First-principles data

- Zr4CN3 [P-3m1]: PBEsol DOS within ~0.2 eV of E_F 0.273 states/eV per atom, G_Hill 154.7 GPa, Hill Young's modulus E_H 385.4 GPa, C11 480.8 GPa, C12 153.1 GPa, C13 117.3 GPa
- V3B2 [P4/mbm]: BEEF-vdW DOS within ~0.2 eV of E_F 0.366 states/eV per atom